Simulation summary

r²SCAN gives Nb4Ni3Rh5 (space group Pm) a unit-cell volume of 172.8 Å³, a number of atoms in the cell of 12 and a volume per atom of 14.40 Å³. rev-vdW-DF2 gives 1T-NbSe2 (space group P-3m1) a unit-cell volume of 65.85 Å³, a number of formula units Z of 1 and a volume per atom of 21.95 Å³.